First-principles data

formula & space group & functional & result \\
\hline
Pb$_2$ZrHfO$_6$ & Pmm2, No. 25 & MACE-MPA-0 (machine-learned potential) & cell volume V 148.8 Å³; number of formula units Z 1 \\
Pt$_5$SbSi & P4/mmm, No. 123 & hybrid DFT (HSE06) & cell volume 111.7 Å³; number of atoms in the cell 7 \\